First-principles data

orthorhombic ZnGeN2 (Pna21) by BLYP -> cell volume (16 atoms) 194.4 Å³
Sr3Nb2O8 (R-3m) by PBE -> cell volume V (hexagonal axes, Z = 3) 630.2 Å³
La2Rh4BiSb3 (P-4m2, No. 115) by r²SCAN -> cell volume (10 atoms) 222.6 Å³, volume per atom 22.26 Å³
Rh3Sb (I4/mmm, No. 139) by r²SCAN -> volume of the unit cell 121.8 Å³, number of atoms in the cell 8
PrNdSb2 (R-3m, No. 166) by r2SCAN+rVV10 -> conventional cell volume (hexagonal axes, Z = 3) 393.8 Å³, volume per atom 32.82 Å³
NaLiMn2Se4 (Pm) by MACE-MPA-0 (machine-learned potential) -> unit cell volume (8 atoms) 192.3 Å³, volume per atom 24.03 Å³
InAl2PAs2 (Imm2) by r²SCAN -> volume of the unit cell (12 atoms) 284.3 Å³
ScCuGe (F-43m) by r²SCAN -> cell volume V 206.8 Å³, number of atoms in the cell 12
C11H10BrNO2 (P21, No. 4) by r2SCAN+rVV10 -> volume of the conventional unit cell 492.5 Å³, number of formula units Z 2, volume per atom 9.850 Å³
MnP-type NiGe by PBEsol -> unit cell volume (Z = 4) 104.7 Å³
CsNa3(N3)4 (C2/m, No. 12) by r²SCAN -> volume of the conventional unit cell 529.6 Å³, number of formula units Z 2
BeCuO2 (I-42d, No. 122) by MACE-MPA-0 (machine-learned potential) -> volume of the conventional unit cell 143.8 Å³, number of atoms in the cell 16